Computed values

Q: What does DFT-r2SCAN give for HfGa2 in No. 141?
A: The interband contribution to ε_2 at 0.5 eV is 59, the interband contribution to ε_2 at 0.75 eV is 42, the interband contribution to ε_2 at 1 eV is 35, the interband contribution to ε_2 at 1.25 eV is 28, the interband contribution to ε_2 at 1.5 eV is 28 and the interband contribution to ε_2 at 2 eV is 24.

Task: estimate the DFT-r2SCAN result for a neutral S vacancy in CoPt2S4 in Imma (site 8i at 0.24 0.25 0.02, S-rich).
Answer: defect formation energy 2.14 eV

Q: What does DFT-r2SCAN give for Nb4AuInC2 in P-6m2?
A: The minimum niobium–carbon bond distance d_min is 2.18 Å, the minimum niobium–gold bond distance d_min is 2.89 Å and the minimum niobium–indium bond distance d_min is 3.04 Å.

Q: What does DFT-r2SCAN give for HfVMo(121) in No. 74?
A: The specific surface energy is 2.58 J/m^2.